{"compound": "Ba3Pt2Au4", "space_group": "C2/m", "method": "DFT-r2SCAN", "unscreened plasma energy of free electrons [eV]": 3.74, "least unscreened plasma energy over polarisations [eV]": 2.37, "lowest plasmon [eV]": 20.53, "sunlight absorbed by an opaque piece [%]": 59, "daylight through a 10 nm film [%]": 39, "width of hyperbolic range [eV]": 0.00}
{"compound": "ScYP", "space_group": "I4/mmm, no. 139", "method": "DFT-r2SCAN", "unscreened plasma energy of free electrons [eV]": 3.02, "least unscreened plasma energy over polarisations [eV]": 2.40, "lowest plasmon [eV]": 15.93, "sunlight absorbed by an opaque piece [%]": 57, "daylight through a 10 nm film [%]": 44, "width of hyperbolic range [eV]": 0.00}
{"compound": "Pt3IrSr2Si4", "space_group": "P-4m2, no. 115", "method": "DFT-r2SCAN", "unscreened plasma energy of free electrons [eV]": 4.17, "least unscreened plasma energy over polarisations [eV]": 1.51, "lowest plasmon [eV]": 16.81, "plasmonic quality −ε1/ε2 at 633 nm": 0.37, "sunlight absorbed by an opaque piece [%]": 40, "daylight through a 10 nm film [%]": 34}
{"compound": "AlGa6Pd", "space_group": "C2/m, no. 12", "method": "DFT-r2SCAN", "unscreened plasma energy of free electrons [eV]": 6.13, "least unscreened plasma energy over polarisations [eV]": 5.14, "lowest plasmon [eV]": 14.56, "plasmonic quality −ε1/ε2 at 633 nm": 0.47, "sunlight absorbed by an opaque piece [%]": 27, "daylight through a 10 nm film [%]": 11}